{"compound": "molybdenum(VI) oxide", "space_group": "Pc", "method": "r²SCAN+rVV10", "switching energy barrier ΔE (upper limit) [meV/atom]": 50.4, "upper limit on the depth of the polar energy well [meV/atom]": -38.3, "intrinsic coercive field Ec (upper bound) [MV/cm]": 24.9, "nonpolar reference energy per atom above the polar state [meV/atom]": 50.4}